Computed values

Formula, Space group, System, Method, net magnetization [Bohr magnetons per atom]
BaMg6Si2, C2/m, -, DFT-r2SCAN, 0.00
ZnFeO2, P-4m2, -, r2SCAN+U, 0.00
RbCrF5, Pmc21, -, r2SCAN+U, 0.00
K6InF12, R-3, -, DFT-r2SCAN, 0.16
Ag2Ta6N5, P-3m1, -, DFT (LDA), 0.00
H4FeO2Br2, C2/m, ferromagnetic alignment, DFT-PBEsol, 0.44
TiVB2, P21/m, -, DFT-r2SCAN, 0.00
Fe5Cr(PO4)6, C2/m, -, r2SCAN+U, 0.06
ordered Zr0.5Ti0.5Br3, P-1, -, r2SCAN+U+rVV10, 0.00
Eu2SiN3, Cmce, -, DFT-r2SCAN, 2.17
SrYF5, C2/c, -, r2SCAN+rVV10, 0.00
BaPb2Hf2S7, Cmc21, -, DFT-r2SCAN, 0.00